Ca2Cu9Zn8 [R-3m, rhombohedral]; r²SCAN; volume of the conventional unit cell (hexagonal axes): 825.4 Å³; number of atoms in the cell: 57
CdAl4 [R-3m, rhombohedral]; SevenNet-0 (machine-learned potential); cell volume (hexagonal axes, Z = 3): 269.1 Å³
Ti4V2CN [P-3m1]; r²SCAN; conventional cell volume (Z = 1): 104.0 Å³; volume per atom: 13.00 Å³
AgV2O6 [P-1]; r²SCAN; unit cell volume (9 atoms): 104.4 Å³
TiPtNiMg [F-43m, cubic]; GGA-PBEsol; unit cell volume: 229.5 Å³; number of formula units Z: 4
Na3AgO [Pm-3m, cubic]; SevenNet-l3i5+D3(BJ) (machine-learned potential); cell volume V: 100.6 Å³; number of atoms in the cell: 5
FeCoNi2B4 [Pmm2, orthorhombic]; PET-OMat-S (machine-learned potential); volume of the conventional unit cell (8 atoms): 63.47 Å³
CuAu-ordered GaAlAs2 [P-4m2]; MS2; cell volume: 90.83 Å³; number of formula units Z: 1; volume per atom: 22.71 Å³
CdBrF [P4/nmm, tetragonal]; r2SCAN+rVV10; cell volume V (6 atoms): 113.4 Å³
Zr2Ti3Co2 [C2/m, monoclinic]; r²SCAN; conventional cell volume (14 atoms): 233.5 Å³
TlLa2VMo2O12 [C2/c]; r²SCAN; unit cell volume: 1059 Å³; number of atoms in the cell: 72
matlockite PbFCl; GGA-PBEsol; unit cell volume: 119.1 Å³; number of atoms in the cell: 6; volume per atom: 19.84 Å³
Nd3NiAlS7 [P63]; GGA-PBE; volume of the conventional unit cell (24 atoms): 523.9 Å³; volume per atom: 21.83 Å³
La2ZnSi [Fm-3m, cubic]; GGA-PBEsol; volume of the conventional unit cell (16 atoms): 392.4 Å³
ZnGaSnSb3 [I4mm, tetragonal]; r2SCAN+rVV10; unit cell volume (12 atoms): 297.1 Å³
CdSnSb2 [Fdd2, orthorhombic]; GGA-PBEsol; conventional cell volume (32 atoms): 1097 Å³; volume per atom: 34.27 Å³